formula	space group	method	result
triclinic C22H28N6O8Zn	P-1, triclinic	r²SCAN+rVV10	mean Bader atomic volume of nitrogen 12.9 Å3; mean Bader atomic volume of hydrogen 4.6 Å3; mean Bader atomic volume of zinc 9.1 Å3; mean Bader atomic volume of carbon 8.9 Å3; mean Bader atomic volume of oxygen 17.5 Å3
Rb2PmSmTe4	P2/m	r²SCAN+rVV10	mean Bader atomic volume of rubidium 29.7 Å3; mean Bader atomic volume of promethium 20.9 Å3; mean Bader atomic volume of samarium 20.3 Å3; mean Bader atomic volume of tellurium 51.1 Å3
La2PdPt4Sn3	P-4m2	r²SCAN	mean Bader atomic volume of lanthanum 22.3 Å3; mean Bader atomic volume of palladium 19.3 Å3; mean Bader atomic volume of platinum 24.5 Å3; mean Bader atomic volume of tin 19.3 Å3
FeSn	C2/m	r²SCAN	mean Bader atomic volume of iron 13.5 Å3; mean Bader atomic volume of tin 22.2 Å3
monoclinic Ni-Cu-Zn compound Ni2Cu2Zn	C2/m, monoclinic	r²SCAN	mean Bader atomic volume of nickel 11.5 Å3; mean Bader atomic volume of copper 11.2 Å3; mean Bader atomic volume of zinc 10.9 Å3
monoclinic cesium lithium neptunium telluride Cs2Li2NpTe4	C2/m, monoclinic	r²SCAN+rVV10	mean Bader atomic volume of cesium 39.9 Å3; mean Bader atomic volume of lithium 4.0 Å3; mean Bader atomic volume of neptunium 22.6 Å3; mean Bader atomic volume of tellurium 51.5 Å3
Zr2TaRu5Si2	P4/mbm	r²SCAN	mean Bader atomic volume of zirconium 13.2 Å3; mean Bader atomic volume of tantalum 13.8 Å3; mean Bader atomic volume of ruthenium 18.7 Å3; mean Bader atomic volume of silicon 10.2 Å3
TaNb2W	F-43m	r²SCAN	mean Bader atomic volume of tantalum 16.8 Å3; mean Bader atomic volume of niobium 15.8 Å3; mean Bader atomic volume of tungsten 21.0 Å3
Cu2GaTe2S	Cc	r²SCAN	mean Bader atomic volume of copper 15.4 Å3; mean Bader atomic volume of gallium 16.3 Å3; mean Bader atomic volume of tellurium 34.5 Å3; mean Bader atomic volume of sulfur 24.3 Å3
orthorhombic copper scandium tin selenide CuScSnSe3	Cmcm, orthorhombic	r²SCAN	mean Bader atomic volume of copper 13.4 Å3; mean Bader atomic volume of scandium 10.9 Å3; mean Bader atomic volume of tin 22.6 Å3; mean Bader atomic volume of selenium 28.3 Å3
rhombohedral sodium lanthanum neptunium selenide Na4LaNp3Se8	R-3m, rhombohedral	r²SCAN+rVV10	mean Bader atomic volume of sodium 9.7 Å3; mean Bader atomic volume of lanthanum 21.7 Å3; mean Bader atomic volume of neptunium 22.2 Å3; mean Bader atomic volume of selenium 38.1 Å3
tetragonal strontium palladium tin silicide Sr2Pd4SnSi3	P-4m2, tetragonal	r²SCAN	mean Bader atomic volume of strontium 17.7 Å3; mean Bader atomic volume of palladium 21.8 Å3; mean Bader atomic volume of tin 21.1 Å3; mean Bader atomic volume of silicon 17.5 Å3
CaAu4Ga4	P42/nmc	r²SCAN	mean Bader atomic volume of calcium 15.6 Å3; mean Bader atomic volume of gold 25.0 Å3; mean Bader atomic volume of gallium 15.3 Å3
orthorhombic cesium cerium sulfide CsCe2S6	Amm2, orthorhombic	r²SCAN+rVV10	mean Bader atomic volume of cesium 37.0 Å3; mean Bader atomic volume of cerium 18.4 Å3; mean Bader atomic volume of sulfur 28.2 Å3
orthorhombic cesium magnesium bromide Cs3MgBr6	Cmc21, orthorhombic	r²SCAN+rVV10	mean Bader atomic volume of cesium 40.3 Å3; mean Bader atomic volume of magnesium 6.3 Å3; mean Bader atomic volume of bromine 43.8 Å3
La3Rh2(CN)2N	I4/mmm	r²SCAN	mean Bader atomic volume of lanthanum 19.5 Å3; mean Bader atomic volume of rhodium 14.7 Å3; mean Bader atomic volume of carbon 7.4 Å3; mean Bader atomic volume of nitrogen 14.3 Å3